Simulation summary

When FrCuF3 in No. 127 is calculated with r2SCAN meta-GGA, the distance to the convex hull is 10 meV atom⁻¹, the calculated density is 6.52 g/cc and the formation energy per atom including spin-orbit coupling is -2.299 eV atom⁻¹.

When Ag2MgF4 in No. 65 is calculated with r2SCAN meta-GGA, the distance to the convex hull is 67 meV atom⁻¹, the cohesive energy of the solid is 3.81 eV atom⁻¹ and the calculated density is 4.74 g/cc.

When C16H8Ag2F6N2O4 in No. 15 is calculated with r2SCAN+rVV10, the distance to the convex hull is 271 meV atom⁻¹, the cohesive energy of the solid is 5.13 eV atom⁻¹ and the calculated density is 2.53 g/cc.

We ran r2SCAN meta-GGA on EuCm3V4O16 in C222 and found that its distance to the convex hull is 0.0 meV atom⁻¹, its cohesive energy of the solid is 6.36 eV atom⁻¹, its calculated density is 6.61 g/cc, its total magnetic moment is 13 μB per formula unit and its formation energy per atom including spin-orbit coupling is -3.118 eV atom⁻¹.

When NaInBr4 in No. 19 is calculated with r2SCAN+rVV10, the distance to the convex hull is 35 meV atom⁻¹, the cohesive energy of the solid is 2.85 eV atom⁻¹ and the calculated density is 4.04 g/cc.

We ran r2SCAN meta-GGA on Rb3Cd2ZnF9 in No. 164 and found that its distance to the convex hull is 1 meV atom⁻¹, its cohesive energy of the solid is 3.67 eV atom⁻¹ and its calculated density is 4.98 g/cc.

When Cs2BiInBr6 in No. 14 is calculated with r2SCAN+rVV10, the distance to the convex hull is 66 meV atom⁻¹, the cohesive energy of the solid is 2.91 eV atom⁻¹, the calculated density is 4.52 g/cc and the formation energy per atom including spin-orbit coupling is -1.307 eV atom⁻¹.

When HgUCl5 in Imma is calculated with r2SCAN+rVV10, the distance to the convex hull is 193 meV atom⁻¹, the cohesive energy of the solid is 3.50 eV atom⁻¹, the calculated density is 4.21 g/cc and the formation energy per atom including spin-orbit coupling is -1.597 eV atom⁻¹.

We ran r2SCAN+rVV10 on Rb2MgSnCl6 in No. 225 and found that its distance to the convex hull is 45 meV atom⁻¹, its cohesive energy of the solid is 3.44 eV atom⁻¹, its calculated density is 3.04 g/cc and its formation energy per atom including spin-orbit coupling is -1.951 eV atom⁻¹.

When SrAcGaS4 in No. 11 is calculated with r2SCAN+rVV10, the distance to the convex hull is 38 meV atom⁻¹, the cohesive energy of the solid is 4.95 eV atom⁻¹, the calculated density is 4.83 g/cc and the formation energy per atom including spin-orbit coupling is -1.934 eV atom⁻¹.

We ran r2SCAN+U+rVV10 on Li2MnNpCl8 in P2/m and found that its distance to the convex hull is 31 meV atom⁻¹, its calculated density is 3.50 g/cc and its formation energy per atom including spin-orbit coupling is -1.946 eV atom⁻¹.

When MnSc2TeO8 in No. 65 is calculated with r2SCAN+U, the distance to the convex hull is 66 meV atom⁻¹, the calculated density is 4.92 g/cc and the formation energy per atom including spin-orbit coupling is -2.483 eV atom⁻¹.

When Bi2ScS4Br in C2/m is calculated with r2SCAN+rVV10, the distance to the convex hull is 1 meV atom⁻¹, the cohesive energy of the solid is 3.97 eV atom⁻¹, the calculated density is 5.82 g/cc and the formation energy per atom including spin-orbit coupling is -0.999 eV atom⁻¹.

When SnNS in No. 14 is calculated with r2SCAN+rVV10, the distance to the convex hull is 65 meV atom⁻¹, the cohesive energy of the solid is 4.08 eV atom⁻¹, the calculated density is 3.65 g/cc and the formation energy per atom including spin-orbit coupling is -0.291 eV atom⁻¹.

We ran r2SCAN meta-GGA on RbTlOsF6 in P312 and found that its distance to the convex hull is 78 meV atom⁻¹, its cohesive energy of the solid is 4.00 eV atom⁻¹, its calculated density is 5.29 g/cc and its formation energy per atom including spin-orbit coupling is -2.183 eV atom⁻¹.

We ran r2SCAN+U+rVV10 on CsTi2Cl7 in No. 13 and found that its distance to the convex hull is 0.0 meV atom⁻¹ and its calculated density is 3.06 g/cc.

When Sr2ZnPN in No. 11 is calculated with r2SCAN meta-GGA, the distance to the convex hull is 0.0 meV atom⁻¹, the cohesive energy of the solid is 3.63 eV atom⁻¹ and the calculated density is 4.37 g/cc.

We ran r2SCAN meta-GGA on K3TiOF5 in No. 8 and found that its distance to the convex hull is 22 meV atom⁻¹, its cohesive energy of the solid is 4.72 eV atom⁻¹ and its calculated density is 2.78 g/cc.

When Cu2CoF8 in No. 2 is calculated with r2SCAN+U+rVV10, the distance to the convex hull is 84 meV atom⁻¹ and the calculated density is 4.36 g/cc.

We ran r2SCAN+rVV10 on Cs2KAsBr6 in No. 225 and found that its distance to the convex hull is 49 meV atom⁻¹, its cohesive energy of the solid is 2.87 eV atom⁻¹ and its calculated density is 3.88 g/cc.

When PbGeI4 in C2/m is calculated with r2SCAN+rVV10, the distance to the convex hull is 11 meV atom⁻¹, the cohesive energy of the solid is 2.67 eV atom⁻¹, the calculated density is 5.58 g/cc and the formation energy per atom including spin-orbit coupling is -0.459 eV atom⁻¹.

We ran r2SCAN meta-GGA on Ba5Yb8Zn4O21 in No. 87 and found that its distance to the convex hull is 0.0 meV atom⁻¹, its cohesive energy of the solid is 5.35 eV atom⁻¹, its calculated density is 8.46 g/cc and its formation energy per atom including spin-orbit coupling is -2.957 eV atom⁻¹.

We ran r2SCAN+U on Rb3Zn2MnF9 in No. 164 and found that its distance to the convex hull is 0.0 meV atom⁻¹ and its calculated density is 4.75 g/cc.

We ran r2SCAN+rVV10 on CsAu2UI8 in No. 12 and found that its distance to the convex hull is 58 meV atom⁻¹, its cohesive energy of the solid is 2.90 eV atom⁻¹, its calculated density is 5.82 g/cc and its formation energy per atom including spin-orbit coupling is -0.724 eV atom⁻¹.